Calculated properties

VASP (PBE, one k-point) predicts that a Si layer (3 µm, dopant density 1.2e15 atoms/cm³) containing S–Sn defects has a first defect level above the valence band maximum of 0.358 eV and a depth of the last level below the conduction band edge of 0.454 eV.

VASP (PBE, one k-point) gives O–Sn in 3 µm of silicon, doped to 1.2e15 cm⁻³ a first defect level above the valence band maximum of 0.974 eV, a depth of the last level below the conduction band edge of 0.180 eV and a base-10 logarithm of the dark current density of -20.2 A/cm².

PBE plus HSE06's difference at one k-point, with HSE06 band edges gives the Te–Al pair in 4-µm-thick silicon with a doping concentration of 6×10¹⁴ cm⁻³ a first defect level above the valence band maximum of 0.984 eV and a depth of the last level below the conduction band edge of 0.171 eV.